First-principles data

Within MACE-MPA-0 (machine-learned potential), CsGeI3 [P4/mbm] is found to have a unit cell volume of 437.4 Å³ and a number of formula units Z of 2.

orthorhombic La₄SiSbS₂ [Imma] was studied in DFT (r2SCAN), where its unit cell volume equals 932.9 Å³, its number of formula units Z equals 4 and its volume per atom equals 29.15 Å³.

Within DFT (LDA), Rh3Zn [Pm-3m] is found to have a unit cell volume (Z = 1) of 52.72 Å³ and a volume per atom of 13.18 Å³.

Within DFT (r2SCAN), SrAg2O2 [I41/amd] is found to have a unit cell volume (20 atoms) of 333.6 Å³.

tetragonal PbSiGe₆ [I4̄] was studied in DFT-PBEsol, where its unit cell volume equals 388.4 Å³ and its number of atoms in the cell equals 16.

Within DFT (LDA), cubic Na₄Cd₄AsP₃ [P4̄3m] is found to have a unit cell volume of 249.2 Å³, a number of formula units Z of 1 and a volume per atom of 20.77 Å³.

Ga3Al5Sb3As5 [Cm] was studied in DFT (r2SCAN), where its unit cell volume equals 805.8 Å³ and its number of formula units Z equals 2.

Within DFT-PBEsol, monoclinic La₃Y₂LuSe₃S₃ [Cm] is found to have a unit cell volume (24 atoms) of 561.3 Å³ and a volume per atom of 23.39 Å³.

rhombohedral Cd₇S₂Se₂Te₃ [R3m] was studied in DFT-PBEsol, where its unit cell volume (hexagonal axes, 42 atoms) equals 1242 Å³ and its volume per atom equals 29.58 Å³.

Within DFT (r2SCAN), orthorhombic Zr₂ON₂ [Pbca] is found to have a unit cell volume (80 atoms) of 1044 Å³.

trigonal K₂MgBi₆ [P3̄m1] was studied in DFT (r2SCAN), where its unit cell volume (9 atoms) equals 304.5 Å³.

Within DFT (r2SCAN), monoclinic niobium diphosphide (NbP₂) [C2/m] is found to have a unit cell volume (Z = 4) of 193.1 Å³.

Na6PO5Br [F-43m] was studied in DFT-PBEsol, where its unit cell volume (52 atoms) equals 833.0 Å³.

orthorhombic Ba₂MnN₄ [Fmmm] was studied in SevenNet-l3i5 (machine-learned potential), where its unit cell volume equals 458.3 Å³, its number of atoms in the cell equals 28 and its volume per atom equals 16.37 Å³.

Within r²SCAN+rVV10, monoclinic La₆AlSe₅ [C2/m] is found to have a unit cell volume (24 atoms) of 697.0 Å³ and a volume per atom of 29.04 Å³.

Within DFT-PBE, cubic BaPbTi₂O₆ [Fm3̄m] is found to have a unit cell volume of 509.5 Å³ and a number of atoms in the cell of 40.